crystal  symmetry  method  isochoric molar heat capacity at 50 K [J/(mol K)]  isochoric molar heat capacity at 100 K [J/(mol K)]  isochoric molar heat capacity at 200 K [J/(mol K)]  isochoric molar heat capacity at 298 K [J/(mol K)]  isochoric molar heat capacity at 600 K [J/(mol K)]  isochoric molar heat capacity at 1000 K [J/(mol K)]  experiment
Ni(NO3)3  No. 46  r2SCAN+U  53  108  161  199  266  299  -
SrSnTe2  R-3m  r2SCAN+rVV10  61.6  87.2  96.4  98.0  99.2  99.6  -
Rb2AgSb  No. 63  r2SCAN+rVV10  68.0  88.8  96.8  98.4  99.6  99.6  -
thiospinel CuTi2S4  -  r²SCAN  30.8  84.0  137.9  156.1  169.4  172.9  -
SrGeTeO6  P312  r²SCAN  25.2  63.9  124.2  162.9  204.3  216.9  -
Ni3P-type Ta3Ge  -  r²SCAN  33.2  68.0  89.2  94.8  98.4  99.2  -
o-phosphoric anhydride (P2O5)  -  r²SCAN  16.8  42.0  78.4  103.6  144.2  161.7  heat capacity 204.8 J/(mol K) for P4O10 (orthorhombic, 298 K)
TeSeO4  No. 9  r²SCAN  30.0  59.4  96.0  116.4  138.6  145.2  -
MgMnGa4Se8  P-4  r2SCAN+rVV10  115  221  304  328  343  347  -
RaPH  No. 160  r2SCAN+rVV10  25.8  40.8  53.4  59.1  65.4  69.6  -
Rb2LiCrI6  C2/m  r2SCAN+U+rVV10  153  207  236  243  248  249  -
alpha-magnesium dihydride (MgH2)  No. 136  r²SCAN  3.3  12.0  24.3  34.2  55.2  66.0  heat capacity 35.4 J/(mol K) (single crystal, 298 K)